DFT results

PBEsol gives V$_{3}$Mn$_{6}$AlGa$_{2}$ in Immm, #71 (remark: doubtful) an energy of mixing from VMn2Ga and VMn2Al in the Fm-3m structure of -1.411 meV/atom, a Poisson's ratio (Hill average) of 0.295, a longitudinal speed of sound in a polycrystal of 6.755 km/s, a transverse speed of sound in a polycrystal of 3.641 km/s and an elastic Debye temperature of 531.6 K.